Task: estimate the r²SCAN+rVV10 result for CsFeNpS₃ in #63.
Answer: energy above the hull (EAH) 11 meV atom⁻¹, energy of cohesion 4.81 eV per atom, density of states at the Fermi level 0.37 per eV per atom, band-structure Sommerfeld coefficient γ_band 5.16 mJ/(mol K²), calculated density 5.38 g/cm^3 and DFT+SOC formation energy -1.498 eV per atom

Q: What does DFT-r2SCAN give for Ti₂TaIn in #123?
A: The energy above the hull (EAH) is 0.0 meV atom⁻¹, the energy of cohesion is 5.11 eV per atom, the density of states at the Fermi level is 0.65 per eV per atom, the band-structure Sommerfeld coefficient γ_band is 6.16 mJ/(mol K²), the calculated density is 8.84 g/cm^3 and the DFT+SOC formation energy is -0.186 eV per atom.

Task: estimate the DFT-r2SCAN result for Hf2RhAg3 in P4mm.
Answer: energy above the hull (EAH) 98 meV atom⁻¹, energy of cohesion 4.72 eV per atom, density of states at the Fermi level 0.38 per eV per atom, band-structure Sommerfeld coefficient γ_band 5.46 mJ/(mol K²), calculated density 12.19 g/cm^3 and DFT+SOC formation energy -0.257 eV per atom

Task: estimate the DFT-r2SCAN result for Au₂HfGa in #139.
Answer: energy above the hull (EAH) 97 meV atom⁻¹, energy of cohesion 4.41 eV per atom, density of states at the Fermi level 0.41 per eV per atom, band-structure Sommerfeld coefficient γ_band 3.88 mJ/(mol K²), calculated density 14.92 g/cm^3 and DFT+SOC formation energy -0.416 eV per atom

Task: estimate the DFT-r2SCAN result for FeB in #63.
Answer: energy above the hull (EAH) 0.0 meV atom⁻¹, energy of cohesion 5.69 eV per atom, density of states at the Fermi level 0.46 per eV per atom, band-structure Sommerfeld coefficient γ_band 2.18 mJ/(mol K²) and calculated density 6.87 g/cm^3
As measured, FeB (Pnma) has a Sommerfeld coefficient of 10.33 mJ/(mol K²). As measured, FeB (orthorhombic, Pnma) has a density of 6.7 g/cm³.

Q: What does a learned potential, harmonic, on a structure that the potential relaxed and DFT didn't give for MgZnS2 in R3m?
A: The first phononic band gap edge ratio from a machine-learned interatomic potential (upper/lower, 1 when there is no gap) is 1.02, the zero-point energy from a machine-learned potential is 43.9 meV atom⁻¹ and the harmonic lattice entropy at 298 K from ML force field phonons is 108.0 J/(mol K).

Task: estimate the PBEsol+DMFT result for VSn3Se8 in P-3m1.
Answer: γ 54.26 mJ/(mol K²)

Q: What does PBEsol+DMFT give for Co₂C in #58?
A: The γ is 9.558 mJ/(mol K²).